According to r²SCAN+rVV10, the barium lanthanum magnesium telluride Ba3La3MgTe8 in R-3m, rhombohedral has a reflectance (450 nm) of 28 %, a reflectance (550 nm) of 24 %, a reflectance (633 nm) of 20 % and a reflectance (650 nm) of 19 %.
According to r2SCAN meta-GGA, NbFe4Cu intermetallic in F-43m, cubic has a reflectance (450 nm) of 51 %, a reflectance (550 nm) of 61 %, a reflectance (633 nm) of 60 % and a reflectance (650 nm) of 59 %.
According to r2SCAN meta-GGA, the zirconium vanadium nitride Zr2VN2 in C2/m, monoclinic has a reflectance (450 nm) of 51 %, a reflectance (550 nm) of 51 %, a reflectance (633 nm) of 50 % and a reflectance (650 nm) of 50 %.
According to r2SCAN meta-GGA, the silver germanide Ag8Ge in I4/mmm, tetragonal has a reflectance (450 nm) of 74 %, a reflectance (550 nm) of 78 %, a reflectance (633 nm) of 82 % and a reflectance (650 nm) of 83 %.
At the r2SCAN meta-GGA level, the tantalum tungsten boride TaWB2 in Pmc2_1, orthorhombic shows a reflectance (450 nm) of 48 %, a reflectance (550 nm) of 50 %, a reflectance (633 nm) of 55 % and a reflectance (650 nm) of 58 %.
At the r2SCAN meta-GGA level, Ba2Pt4CuZn3 intermetallic in P-4m2, tetragonal shows a reflectance (450 nm) of 47 %, a reflectance (550 nm) of 48 %, a reflectance (633 nm) of 52 % and a reflectance (650 nm) of 52 %.
At the r2SCAN meta-GGA level, the calcium platinum indium silicide Ca2Pt3InSi4 in P-4m2, tetragonal shows a reflectance (450 nm) of 36 %, a reflectance (550 nm) of 46 %, a reflectance (633 nm) of 56 % and a reflectance (650 nm) of 58 %.
At the r2SCAN meta-GGA level, the strontium nickel aluminum germanide Sr2NiAl4Ge2 in I4/mmm, tetragonal shows a reflectance (450 nm) of 52 %, a reflectance (550 nm) of 47 %, a reflectance (633 nm) of 49 % and a reflectance (650 nm) of 49 %.
At the r2SCAN meta-GGA level, Nb14MoPt intermetallic in P4/mmm, tetragonal shows a reflectance (450 nm) of 58 %, a reflectance (550 nm) of 63 %, a reflectance (633 nm) of 66 % and a reflectance (650 nm) of 67 %.
According to r²SCAN+rVV10, the strontium europium gold antimonide SrEuAu2Sb2 in P-3m1, trigonal has a reflectance (450 nm) of 47 %, a reflectance (550 nm) of 53 %, a reflectance (633 nm) of 51 % and a reflectance (650 nm) of 49 %.
According to r²SCAN+rVV10, the barium strontium rhodium phosphide BaSrRhP in Amm2, orthorhombic has a reflectance (450 nm) of 42 %, a reflectance (550 nm) of 46 %, a reflectance (633 nm) of 51 % and a reflectance (650 nm) of 50 %.
According to r2SCAN meta-GGA, BaMg11Pd intermetallic in C2/m, monoclinic has a reflectance (450 nm) of 75 %, a reflectance (550 nm) of 77 %, a reflectance (633 nm) of 78 % and a reflectance (650 nm) of 78 %.
According to r2SCAN meta-GGA, Zr3Ir intermetallic in I-42m, tetragonal has a reflectance (450 nm) of 52 %, a reflectance (550 nm) of 59 %, a reflectance (633 nm) of 60 % and a reflectance (650 nm) of 60 %.
At the r2SCAN meta-GGA level, L21 Ni2VGa shows a reflectance (450 nm) of 62 %, a reflectance (550 nm) of 55 %, a reflectance (633 nm) of 50 % and a reflectance (650 nm) of 48 %.
At the r2SCAN meta-GGA level, CaIr3Sn2 intermetallic in P6/mmm, hexagonal shows a reflectance (450 nm) of 44 %, a reflectance (550 nm) of 60 %, a reflectance (633 nm) of 62 % and a reflectance (650 nm) of 61 %.
At the r2SCAN meta-GGA level, the ytterbium cobalt phosphide Yb2Co12P7 in P-6, hexagonal shows a reflectance (450 nm) of 49 %, a reflectance (550 nm) of 52 %, a reflectance (633 nm) of 52 % and a reflectance (650 nm) of 53 %.